Calculations on orthorhombic LiCaAs in Pnma with r²SCAN yield a vibrational free energy (50 K) of 40 meV/atom, a vibrational free energy (100 K) of 37 meV/atom, a vibrational free energy (200 K) of 22 meV/atom, a vibrational free energy (298 K) of -3 meV/atom, a vibrational free energy (600 K) of -121 meV/atom and a vibrational free energy (1000 K) of -335 meV/atom.
Calculations on Cu2ZnSiSe2S2 in C2 with r²SCAN yield a vibrational free energy (50 K) of 37 meV/atom, a vibrational free energy (100 K) of 34 meV/atom, a vibrational free energy (200 K) of 16 meV/atom, a vibrational free energy (298 K) of -12 meV/atom, a vibrational free energy (600 K) of -138 meV/atom and a vibrational free energy (1000 K) of -365 meV/atom.
Calculations on YOs2Si2 in I4/mmm with r²SCAN yield a vibrational free energy (50 K) of 43 meV/atom, a vibrational free energy (100 K) of 40 meV/atom, a vibrational free energy (200 K) of 25 meV/atom, a vibrational free energy (298 K) of 0.0 meV/atom, a vibrational free energy (600 K) of -116 meV/atom and a vibrational free energy (1000 K) of -328 meV/atom.
Calculations on AgPdO(PO4) in P-1 with r²SCAN yield a vibrational free energy (50 K) of 76 meV/atom, a vibrational free energy (100 K) of 74 meV/atom, a vibrational free energy (200 K) of 63 meV/atom, a vibrational free energy (298 K) of 46 meV/atom, a vibrational free energy (600 K) of -42 meV/atom and a vibrational free energy (1000 K) of -212 meV/atom.
With r2SCAN+rVV10, we obtain for monoclinic K<sub>3</sub>BAs<sub>2</sub> in C2/c a vibrational free energy (50 K) of 33 meV/atom, a vibrational free energy (100 K) of 26 meV/atom, a vibrational free energy (200 K) of 1 meV/atom, a vibrational free energy (298 K) of -35 meV/atom, a vibrational free energy (600 K) of -188 meV/atom and a vibrational free energy (1000 K) of -448 meV/atom.
Calculations on triclinic Sr<sub>3</sub>Ga<sub>3</sub>N<sub>5</sub> in P-1 with r²SCAN yield a vibrational free energy (50 K) of 56 meV/atom, a vibrational free energy (100 K) of 54 meV/atom, a vibrational free energy (200 K) of 42 meV/atom, a vibrational free energy (298 K) of 22 meV/atom, a vibrational free energy (600 K) of -78 meV/atom and a vibrational free energy (1000 K) of -267 meV/atom.
Calculations on LaO(NO3) in Pcca with r2SCAN+rVV10 yield a vibrational free energy (50 K) of 89 meV/atom, a vibrational free energy (100 K) of 86 meV/atom, a vibrational free energy (200 K) of 75 meV/atom, a vibrational free energy (298 K) of 57 meV/atom, a vibrational free energy (600 K) of -31 meV/atom and a vibrational free energy (1000 K) of -198 meV/atom.
Calculations on orthorhombic AuAsSe in Pca2<sub>1</sub> with r2SCAN+rVV10 yield a vibrational free energy (50 K) of 26 meV/atom, a vibrational free energy (100 K) of 20 meV/atom, a vibrational free energy (200 K) of -4 meV/atom, a vibrational free energy (298 K) of -38 meV/atom, a vibrational free energy (600 K) of -189 meV/atom and a vibrational free energy (1000 K) of -448 meV/atom.
Calculations on trigonal RhSeF in P3m1 with r2SCAN+rVV10 yield a vibrational free energy (50 K) of 40 meV/atom, a vibrational free energy (100 K) of 37 meV/atom, a vibrational free energy (200 K) of 23 meV/atom, a vibrational free energy (298 K) of -1 meV/atom, a vibrational free energy (600 K) of -117 meV/atom and a vibrational free energy (1000 K) of -329 meV/atom.
Calculations on orthorhombic LiVPO<sub>4</sub> in Cmcm with r2SCAN+U yield a vibrational free energy (50 K) of 89 meV/atom, a vibrational free energy (100 K) of 89 meV/atom, a vibrational free energy (200 K) of 83 meV/atom, a vibrational free energy (298 K) of 71 meV/atom, a vibrational free energy (600 K) of 3 meV/atom and a vibrational free energy (1000 K) of -139 meV/atom.
With r2SCAN+rVV10, we obtain for CsP7 in Pbcm a vibrational free energy (50 K) of 46 meV/atom, a vibrational free energy (100 K) of 42 meV/atom, a vibrational free energy (200 K) of 25 meV/atom, a vibrational free energy (298 K) of -1 meV/atom, a vibrational free energy (600 K) of -121 meV/atom and a vibrational free energy (1000 K) of -337 meV/atom.
With r²SCAN, we obtain for BaMg3(CO3)4 in R32 a vibrational free energy (50 K) of 105 meV/atom, a vibrational free energy (100 K) of 104 meV/atom, a vibrational free energy (200 K) of 96 meV/atom, a vibrational free energy (298 K) of 83 meV/atom, a vibrational free energy (600 K) of 11 meV/atom and a vibrational free energy (1000 K) of -132 meV/atom.
With r²SCAN, we obtain for Sr3ZnPdO6 in R-3c a vibrational free energy (50 K) of 53 meV/atom, a vibrational free energy (100 K) of 51 meV/atom, a vibrational free energy (200 K) of 40 meV/atom, a vibrational free energy (298 K) of 19 meV/atom, a vibrational free energy (600 K) of -81 meV/atom and a vibrational free energy (1000 K) of -272 meV/atom.
Calculations on Pb2MoO5 in C2/m with r²SCAN yield a vibrational free energy (50 K) of 54 meV/atom, a vibrational free energy (100 K) of 49 meV/atom, a vibrational free energy (200 K) of 31 meV/atom, a vibrational free energy (298 K) of 3 meV/atom, a vibrational free energy (600 K) of -118 meV/atom and a vibrational free energy (1000 K) of -335 meV/atom.
With r2SCAN+U, we obtain for monoclinic Ga<sub>2</sub>AlVO<sub>6</sub> in C2/c a vibrational free energy (50 K) of 79 meV/atom, a vibrational free energy (100 K) of 78 meV/atom, a vibrational free energy (200 K) of 72 meV/atom, a vibrational free energy (298 K) of 60 meV/atom, a vibrational free energy (600 K) of -10 meV/atom and a vibrational free energy (1000 K) of -158 meV/atom.
With r²SCAN, we obtain for monoclinic Ba<sub>2</sub>BiSbO<sub>6</sub> a vibrational free energy (50 K) of 47 meV/atom, a vibrational free energy (100 K) of 44 meV/atom, a vibrational free energy (200 K) of 28 meV/atom, a vibrational free energy (298 K) of 3 meV/atom, a vibrational free energy (600 K) of -113 meV/atom and a vibrational free energy (1000 K) of -325 meV/atom.
Calculations on trigonal Ba<sub>3</sub>Sc<sub>2</sub>WO<sub>9</sub> in P-3m1 with r²SCAN yield a vibrational free energy (50 K) of 57 meV/atom, a vibrational free energy (100 K) of 55 meV/atom, a vibrational free energy (200 K) of 43 meV/atom, a vibrational free energy (298 K) of 23 meV/atom, a vibrational free energy (600 K) of -76 meV/atom and a vibrational free energy (1000 K) of -265 meV/atom.
Calculations on hexagonal Ho<sub>2</sub>OSeF<sub>2</sub> in P6<sub>3</sub>/m with r²SCAN yield a vibrational free energy (50 K) of 45 meV/atom, a vibrational free energy (100 K) of 42 meV/atom, a vibrational free energy (200 K) of 28 meV/atom, a vibrational free energy (298 K) of 5 meV/atom, a vibrational free energy (600 K) of -107 meV/atom and a vibrational free energy (1000 K) of -314 meV/atom.
With r2SCAN+U, we obtain for trigonal NaTlNiF<sub>6</sub> in P-31c a vibrational free energy (50 K) of 45 meV/atom, a vibrational free energy (100 K) of 42 meV/atom, a vibrational free energy (200 K) of 28 meV/atom, a vibrational free energy (298 K) of 5 meV/atom, a vibrational free energy (600 K) of -108 meV/atom and a vibrational free energy (1000 K) of -314 meV/atom.
With r²SCAN, we obtain for tetragonal Rb<sub>3</sub>Li<sub>2</sub>GaMo<sub>4</sub>O<sub>16</sub> in I-42d a vibrational free energy (50 K) of 66 meV/atom, a vibrational free energy (100 K) of 62 meV/atom, a vibrational free energy (200 K) of 47 meV/atom, a vibrational free energy (298 K) of 24 meV/atom, a vibrational free energy (600 K) of -82 meV/atom and a vibrational free energy (1000 K) of -277 meV/atom.
Calculations on monoclinic SrInF<sub>5</sub> in C2/c with r²SCAN yield a vibrational free energy (50 K) of 47 meV/atom, a vibrational free energy (100 K) of 45 meV/atom, a vibrational free energy (200 K) of 32 meV/atom, a vibrational free energy (298 K) of 11 meV/atom, a vibrational free energy (600 K) of -95 meV/atom and a vibrational free energy (1000 K) of -294 meV/atom.
With r²SCAN, we obtain for CrB-type ScSi in Cmcm a vibrational free energy (50 K) of 47 meV/atom, a vibrational free energy (100 K) of 46 meV/atom, a vibrational free energy (200 K) of 36 meV/atom, a vibrational free energy (298 K) of 17 meV/atom, a vibrational free energy (600 K) of -82 meV/atom and a vibrational free energy (1000 K) of -272 meV/atom.
Calculations on chalcopyrite CdSnSb<sub>2</sub> with r2SCAN+rVV10 yield a vibrational free energy (50 K) of 19 meV/atom, a vibrational free energy (100 K) of 12 meV/atom, a vibrational free energy (200 K) of -18 meV/atom, a vibrational free energy (298 K) of -59 meV/atom, a vibrational free energy (600 K) of -228 meV/atom and a vibrational free energy (1000 K) of -513 meV/atom.
Calculations on Na3La9O3(BO3)8 in P-62m with r²SCAN yield a vibrational free energy (50 K) of 82 meV/atom, a vibrational free energy (100 K) of 81 meV/atom, a vibrational free energy (200 K) of 71 meV/atom, a vibrational free energy (298 K) of 54 meV/atom, a vibrational free energy (600 K) of -31 meV/atom and a vibrational free energy (1000 K) of -197 meV/atom.